Computed values

formula & theory & remark & AF thermal conductivity at 300 K [W m-1 K-1] & thermal diffusivity coefficient at 300 K [mm²/s] \\
\hline
a-Al0.41Hf0.34Si0.25O1.795 & r2SCAN+rVV10 & a learned potential made the glass; this method failed its lab check; its conductivities tend to be low & 0.792 & 0.348 \\
a-Ga0.7Ge0.3O1.65 & r2SCAN+rVV10 & a learned potential made the glass; this method failed its lab check; its conductivities tend to be low & 0.785 & 0.321 \\
a-Si0.29B0.27Al0.25Ge0.19O1.74 & r2SCAN+rVV10 & a learned potential made the glass; this method failed its lab check; its conductivities tend to be low & 0.733 & 0.390 \\
a-Al0.47Si0.35Ti0.11Ba0.07O1.695 & r2SCAN+rVV10 & a learned potential made the glass; this method failed its lab check; its conductivities tend to be low & 0.940 & 0.461 \\